Calculated properties

r²SCAN run on SrNi4P2 in #65 finished: ΔE_hull = 72 meV/atom, cohesive energy = 4.52 eV per atom, electronic density of states at the Fermi level N(E_F) = 0.80 per eV per atom, unrenormalised electronic heat capacity coefficient = 13.23 mJ/(mol K²), crystal density = 6.11 g/cm^3
r²SCAN run on SmCrGe3 in #194 finished: ΔE_hull = 60 meV/atom, electronic density of states at the Fermi level N(E_F) = 0.23 per eV per atom, unrenormalised electronic heat capacity coefficient = 2.65 mJ/(mol K²), crystal density = 7.39 g/cm^3, total mag. moment w/o 4f contribution = 0.00 μB per formula unit
r²SCAN+rVV10 run on CaIn8Bi6 in #148 finished: ΔE_hull = 69 meV/atom, cohesive energy = 2.67 eV per atom, electronic density of states at the Fermi level N(E_F) = 0.40 per eV per atom, unrenormalised electronic heat capacity coefficient = 14.2 mJ/(mol K²), crystal density = 7.62 g/cm^3, DFT+SOC formation energy = -0.074 eV per atom
r²SCAN run on CaIrGe3 in #107 finished: ΔE_hull = 1 meV/atom, cohesive energy = 4.70 eV per atom, electronic density of states at the Fermi level N(E_F) = 0.32 per eV per atom, unrenormalised electronic heat capacity coefficient = 3.75 mJ/(mol K²), crystal density = 7.67 g/cm^3, DFT+SOC formation energy = -0.529 eV per atom
r²SCAN run on LaPdAlSi2 in #119 finished: ΔE_hull = 16 meV/atom, cohesive energy = 4.98 eV per atom, electronic density of states at the Fermi level N(E_F) = 0.24 per eV per atom, unrenormalised electronic heat capacity coefficient = 2.85 mJ/(mol K²), crystal density = 5.94 g/cm^3
r²SCAN run on Ba2RhIr3Sb4 in #115 finished: ΔE_hull = 32 meV/atom, cohesive energy = 4.75 eV per atom, electronic density of states at the Fermi level N(E_F) = 0.48 per eV per atom, unrenormalised electronic heat capacity coefficient = 11.2 mJ/(mol K²), crystal density = 10.33 g/cm^3, DFT+SOC formation energy = -0.632 eV per atom
r²SCAN+rVV10 run on HgTaS2 in #166 finished: ΔE_hull = 54 meV/atom, cohesive energy = 4.68 eV per atom, electronic density of states at the Fermi level N(E_F) = 0.41 per eV per atom, unrenormalised electronic heat capacity coefficient = 3.80 mJ/(mol K²), crystal density = 8.64 g/cm^3, DFT+SOC formation energy = -0.851 eV per atom
r²SCAN run on Ta4Rh5In in P4/mmm finished: ΔE_hull = 30 meV/atom, cohesive energy = 6.65 eV per atom, electronic density of states at the Fermi level N(E_F) = 0.67 per eV per atom, unrenormalised electronic heat capacity coefficient = 15.7 mJ/(mol K²), crystal density = 14.23 g/cm^3, DFT+SOC formation energy = -0.508 eV per atom